Computed values

Ni3In (Pm-3m) (+3.6% shear strain between [110] and [001]) was studied in TPSS, where its net moment equals 0.2 μB per atom.
corundum-type gallia was studied in PBE0, where its net moment equals 0.0 μB per atom.
Within r²SCAN+U+rVV10, Cu₃(SeO₃)₂I₂ (C2/m, monoclinic) is found to have a net moment of 0.0 μB per atom.
MgV₆O₁₅ (Cm, monoclinic) was studied in DFT (r2SCAN) (remark: the magnetic order is undecided), where its net moment equals 0.1 μB per atom.
LiLuScTaO₆ (R3, rhombohedral) was studied in DFT (r2SCAN), where its net moment equals 0.0 μB per atom.
Within BEEF-vdW, VSnO₄ (I4₁md, tetragonal) is found to have a net moment of 0.2 μB per atom.
Within DFT (r2SCAN), YSc₃ (Pmm2, orthorhombic) is found to have a net moment of 0.7 μB per atom.
YMg₄Te₆ (P-3m1, trigonal) was studied in DFT (r2SCAN) (remark: the magnetic order is undecided), where its net moment equals 0.1 μB per atom.
Within DFT (r2SCAN), Ta3Ni2Ga (Fd-3m) is found to have a net moment of 0.0 μB per atom.
Within DFT (r2SCAN), Ni₄Zn₃Pb (P4/nmm, tetragonal) is found to have a net moment of 0.0 μB per atom.
Ta(PO₄)₂ (Pnma, orthorhombic) was studied in DFT (r2SCAN), where its net moment equals 0.1 μB per atom.
Within LAK, MoRuCo (P63/mmc) (on the lattice of TaRuCo) is found to have a net moment of 0.2 μB per atom.
Within DFT (r2SCAN), Dy₄UC₄ (C2/m, monoclinic) (remark: 4f moments left out; the magnetic order is undecided) is found to have a net moment of 0.1 μB per atom.
Within hybrid DFT (HSE06), NbFePd₄ (Cmmm, orthorhombic) is found to have a net moment of 0.0 μB per atom.
Within DFT (r2SCAN), CuAl (Pnma, orthorhombic) is found to have a net moment of 0.0 μB per atom.
Within WC, CrMn₂Fe (Fm-3m, cubic) (remark: doubtful) is found to have a net moment of 1.0 μB per atom.
Sc₅PdIn₄ (P4/mmm, tetragonal) was studied in DFT (r2SCAN), where its net moment equals 0.0 μB per atom.
Within hybrid DFT (HSE06), a thin (100)-oriented layer of IrNi₄ (around 8 Å thick, {310} surface in the parent cubic setting, substitutional Cu on the outermost Ni sites) is found to have a net moment of 0.8 μB per atom.
SrCuNi₂F₈ (Cmmm, orthorhombic) was studied in r²SCAN+U, where its net moment equals 0.0 μB per atom.
the InMnF₃(100) surface (C2/m, monoclinic) (16.2 Å slab) was studied in r²SCAN+rVV10 (remark: not the ground state), where its net moment equals 1.0 μB per atom.
Mn3AlTe6 (Pm) (at 1.5 GPa) was studied in v2-sregTM, where its net moment equals 1.0 μB per atom.
Mg₃Ag₄Sn (P4/mmm, tetragonal) was studied in DFT (r2SCAN), where its net moment equals 0.0 μB per atom.
Within hybrid DFT (HSE06), Fe₇Ni₃ (C2/m, monoclinic) (+1% strain applied along the [001] axis) is found to have a net moment of 2.3 μB per atom. As measured, unstrained Fe0.7Ni0.3 (alloy, fcc, Fm-3m) has a saturation moment per atom of 1.16 μB (powder, 5 K, 5 μm single-crystal particles, magnetization curve extrapolation).
CaCrSb (P4/nmm) was studied in r²SCANh, where its net moment equals 0.0 μB per atom.